Computed values

Task: estimate the r²SCAN result for monoclinic TlOsS2O8 (C2/m).
Answer: conduction-band effective mass 38.00 m_0

Task: estimate the r²SCAN result for the orthorhombic yttrium chromium sulfide YCrS3 (121) surface (Pnma) (terminated by S (out of 3 S), with 2 S (out of 3 S) and S beneath).
Answer: sphere-integrated magnetic moment of the topmost chromium atoms 2.68 μB